Simulation summary

[DFT-r2SCAN] IrNbTi2 (#40): maximum integrated spin magnetization within an atomic sphere = 0.33 μB
[DFT-r2SCAN] Sn6Ru4Gd (#121): maximum integrated spin magnetization within an atomic sphere = 7.11 μB
[r²SCAN+U] LiFeAsO5H (#2): maximum integrated spin magnetization within an atomic sphere = 4.06 μB
[DFT-r2SCAN] Zn6MnSc2 (#164): maximum integrated spin magnetization within an atomic sphere = 3.62 μB
[r²SCAN+U] VSc2FeO6 (#1): maximum integrated spin magnetization within an atomic sphere = 3.37 μB
[r²SCAN+U] Na4Ni(P2O7)F2 (Imma): maximum integrated spin magnetization within an atomic sphere = 1.72 μB, average spin splitting within 1 eV below the valence band maximum = 0.009 eV, splitting between spin-up and spin-down bands averaged over the bottom 1 eV of empty states = 0.005 eV, stabilization energy of the best altermagnetic state over the best competing magnetic state = 0.0 meV per magnetic atom
[r²SCAN+U] U2Co3O8 (#58): maximum integrated spin magnetization within an atomic sphere = 2.56 μB, stabilization energy of the best altermagnetic state over the best competing magnetic state = -0.5 meV per magnetic atom
[DFT-r2SCAN] Cu3OF5 (Pc): maximum integrated spin magnetization within an atomic sphere = 0.98 μB, average spin splitting within 1 eV below the valence band maximum = 0.029 eV, splitting between spin-up and spin-down bands averaged over the bottom 1 eV of empty states = 0.048 eV, stabilization energy of the best altermagnetic state over the best competing magnetic state = 7.0 meV per magnetic atom
[DFT-r2SCAN] Zn6VMg (#123): maximum integrated spin magnetization within an atomic sphere = 2.08 μB
[r²SCAN+U] Co3(AsO4)2 (P21/c): maximum integrated spin magnetization within an atomic sphere = 2.60 μB, stabilization energy of the best altermagnetic state over the best competing magnetic state = -0.8 meV per magnetic atom
[DFT-r2SCAN] Al2CrHf6 (#189): maximum integrated spin magnetization within an atomic sphere = 2.53 μB